r2SCAN predicts that orthorhombic BaGa2O3S (Imm2, No. 44) has a Ps of 70.4 μC/cm2, an upper bound on the polarization switching barrier of 209 meV per atom, an upper bound to the double-well depth of the polar distortion of 209 meV per atom, an upper bound on the theoretical polarization switching field of 83.5 MV/cm and an E_nonpolar − E_polar of 209 meV per atom.
r2SCAN+rVV10 predicts that orthorhombic GaSnON (Pca21, No. 29) has a Ps of 91.6 μC/cm2, an upper bound on the polarization switching barrier of 143 meV per atom, an upper bound to the double-well depth of the polar distortion of 143 meV per atom, an upper bound on the theoretical polarization switching field of 29.1 MV/cm and an E_nonpolar − E_polar of 143 meV per atom.